DFT results

Q: What does r²SCAN+rVV10 give for trigonal CsSn7Se12S2 (P-3)?
A: The conventional cell volume is 784.7 Å³ and the number of formula units Z is 1.

Q: What does SevenNet-l3i5 (machine-learned potential) give for hexagonal Ru2P (P-62m)?
A: The unit-cell volume (9 atoms) is 121.2 Å³.

Task: estimate the DFT (r2SCAN) result for Hf6Pb2Si (P-62m).
Answer: volume of the unit cell 193.1 Å³, number of atoms in the cell 9 and volume per atom 21.46 Å³

Task: estimate the r²SCAN+rVV10 result for monoclinic CrTa2Te2Se4 (Pc).
Answer: cell volume 424.3 Å³, number of formula units Z 2 and volume per atom 23.57 Å³

Q: What does DFT (LDA) give for TaNbW2S8 (Pmm2)?
A: The conventional cell volume (12 atoms) is 210.3 Å³.

Q: What does DFT (r2SCAN) give for hexagonal NaCdP (P6_3/mmc)?
A: The unit cell volume is 135.7 Å³, the number of atoms in the cell is 6 and the volume per atom is 22.61 Å³.

Q: What does DFT (r2SCAN) give for trigonal Hf2P2Se (P-3m1)?
A: The volume of the unit cell is 105.4 Å³ and the number of atoms in the cell is 5.

Task: estimate the DFT (PBEsol) result for tetragonal WFe2Zn (P4/mmm).
Answer: unit cell volume (Z = 1) 49.60 Å³

Task: estimate the DFT (PBE) result for VNb2N3 (P-62m).
Answer: volume of the conventional unit cell 120.7 Å³, number of formula units Z 2 and volume per atom 10.05 Å³

Q: What does optPBE-vdW give for WOF3 (Cmcm)?
A: The unit cell volume (Z = 4) is 264.4 Å³ and the volume per atom is 13.22 Å³.

Q: What does r²SCAN+rVV10 give for tetragonal Th5O8Te2 (I4/mmm)?
A: The cell volume V is 541.5 Å³ and the number of atoms in the cell is 30.

Q: What does DFT (PBEsol) give for B1 YSe?
A: The cell volume (8 atoms) is 183.7 Å³ and the volume per atom is 22.96 Å³.